Task: estimate the r2SCAN+rVV10 result for a random mixed crystal of SnS$_{1.744}$O$_{0.256}$ (space group P$\bar{3}$m1).
Answer: mean nearest-neighbour Sn–S distance 2.56 Å and mean nearest-neighbour Sn–O distance 2.15 Å

Q: What does r²SCAN give for a random mixed crystal of Mg$_{0.233}$Zn$_{0.767}$SiAs$_{2}$ (space group I$\bar{4}$2d)?
A: The mean nearest-neighbour Mg–As distance is 2.57 Å and the mean nearest-neighbour Zn–As distance is 2.46 Å.

Task: estimate the r2SCAN+U result for a random mixed crystal of SrMo$_{0.5}$Ru$_{0.5}$O$_{3}$ (space group Pm$\bar{3}$m).
Answer: mean nearest-neighbour Mo–O distance 1.99 Å and mean nearest-neighbour Ru–O distance 2.01 Å

Task: estimate the r²SCAN result for a random mixed crystal of Ba$_{0.5}$Ca$_{0.5}$MoO$_{4}$ (space group I4$_{1}$/a).
Answer: mean nearest-neighbour Ba–O distance 2.72 Å and mean nearest-neighbour Ca–O distance 2.53 Å

Q: What does r2SCAN+U give for a random mixed crystal of Mo$_{0.75}$Sn$_{0.25}$O$_{2}$ (space group P4$_{2}$/mnm)?
A: The mean nearest-neighbour Mo–O distance is 2.04 Å and the mean nearest-neighbour Sn–O distance is 2.06 Å.

Task: estimate the r²SCAN result for a random mixed crystal of CuIn$_{0.25}$Ga$_{0.75}$Se$_{2}$ (space group I$\bar{4}$2d).
Answer: mean nearest-neighbour In–Se distance 2.60 Å and mean nearest-neighbour Ga–Se distance 2.44 Å

Task: estimate the r²SCAN result for a random mixed crystal of Ni$_{0.733}$Co$_{0.267}$Al (space group Pm$\bar{3}$m).
Answer: mean nearest-neighbour Ni–Al distance 2.48 Å and mean nearest-neighbour Co–Al distance 2.48 Å

Task: estimate the r2SCAN+rVV10 result for a random alloy of W0.872Sn0.128S2 (space group R3m) (remark: The semilocal gap was 0.05 eV narrower at other k-points than at the end members' valleys, so the gap is too wide by about that).
Answer: mean nearest-neighbour W–S distance 2.42 Å and mean nearest-neighbour Sn–S distance 2.56 Å